With SevenNet-0 (machine-learned potential), we obtain for Ca2RhAlO6 (C2/m) an isotropic shear modulus μ (Hill approximation) of 38.26 GPa, a Hill Young's modulus E<sub>H</sub> of 106.3 GPa, a Poisson's ratio ν<sub>H</sub> in the Hill approximation of 0.389, a polycrystalline longitudinal elastic wave velocity v<sub>l</sub> of 6.801 km/s, a S-wave velocity of the polycrystalline material of 2.897 km/s and a Debye temperature Θ<sub>D</sub> from the average sound velocity of 436.4 K.
With PET-OMAD-S (machine-learned potential), we obtain for orthorhombic InAl<sub>2</sub>P<sub>2</sub>As (Imm2) an isotropic shear modulus μ (Hill approximation) of 34.03 GPa, a Hill Young's modulus E<sub>H</sub> of 88.17 GPa, a Poisson's ratio ν<sub>H</sub> in the Hill approximation of 0.296, a Vickers hardness H<sub>V</sub> from an empirical formula of 5.138 GPa, a polycrystalline longitudinal elastic wave velocity v<sub>l</sub> of 5.620 km/s and a S-wave velocity of the polycrystalline material of 3.027 km/s.
Calculations on orthorhombic tungsten vanadium oxide WV<sub>3</sub>O<sub>8</sub> (Cmmm) with PET-OMat-S (machine-learned potential) yield an isotropic shear modulus μ (Hill approximation) of 81.46 GPa, a Hill Young's modulus E<sub>H</sub> of 213.6 GPa, a Poisson's ratio ν<sub>H</sub> in the Hill approximation of 0.311, a polycrystalline longitudinal elastic wave velocity v<sub>l</sub> of 7.137 km/s, a S-wave velocity of the polycrystalline material of 3.736 km/s and a Debye temperature Θ<sub>D</sub> from the average sound velocity of 559.2 K.
With PET-MAD-S 1.6 (machine-learned potential), we obtain for monoclinic intermetallic NbMo<sub>5</sub> (C2/m) an isotropic shear modulus μ (Hill approximation) of 85.11 GPa, a Hill Young's modulus E<sub>H</sub> of 218.0 GPa, a Poisson's ratio ν<sub>H</sub> in the Hill approximation of 0.281, a polycrystalline longitudinal elastic wave velocity v<sub>l</sub> of 5.314 km/s, a S-wave velocity of the polycrystalline material of 2.935 km/s and a Debye temperature Θ<sub>D</sub> from the average sound velocity of 386.1 K.
With MACE-MPA-0 (machine-learned potential), we obtain for MgNi2Al (P4/mmm) an isotropic shear modulus μ (Hill approximation) of 52.24 GPa, a Hill Young's modulus E<sub>H</sub> of 135.6 GPa, a C11 of 152.4 GPa, a C12 of 91.94 GPa, a C13 of 96.54 GPa and a C33 of 134.8 GPa.
With MACE-MPA-0+D3(BJ) (machine-learned potential), we obtain for monoclinic InGa<sub>3</sub>SbAs<sub>3</sub> (Pm) an isotropic shear modulus μ (Hill approximation) of 28.34 GPa, a Hill Young's modulus E<sub>H</sub> of 73.51 GPa, a maximum zone-centre vibrational frequency of the computational cell of 248.4 cm⁻¹, an E<sub>mix</sub> (ref. InGa<sub>3</sub>Sb<sub>4</sub> and InGa<sub>3</sub>As<sub>4</sub>, both Pm) of 4.202 meV atom⁻¹, a Poisson's ratio ν<sub>H</sub> in the Hill approximation of 0.297 and a Vickers hardness H<sub>V</sub> from an empirical formula of 4.280 GPa.
Calculations on orthorhombic HgCd<sub>3</sub>Se<sub>2</sub>Te<sub>2</sub> (Cmm2) with PET-OMat-S (machine-learned potential) yield an isotropic shear modulus μ (Hill approximation) of 13.74 GPa, a Hill Young's modulus E<sub>H</sub> of 36.82 GPa, a Poisson's ratio ν<sub>H</sub> in the Hill approximation of 0.340, a polycrystalline longitudinal elastic wave velocity v<sub>l</sub> of 3.088 km/s, a S-wave velocity of the polycrystalline material of 1.521 km/s and a Debye temperature Θ<sub>D</sub> from the average sound velocity of 158.2 K.
Calculations on monoclinic strontium calcium lead telluride SrCa<sub>2</sub>PbTe<sub>4</sub> (P2/m) with PBEsol yield an isotropic shear modulus μ (Hill approximation) of 23.05 GPa, a Hill Young's modulus E<sub>H</sub> of 58.05 GPa, a Poisson's ratio ν<sub>H</sub> in the Hill approximation of 0.259, a polycrystalline longitudinal elastic wave velocity v<sub>l</sub> of 3.573 km/s, a S-wave velocity of the polycrystalline material of 2.037 km/s and a Debye temperature Θ<sub>D</sub> from the average sound velocity of 210.0 K.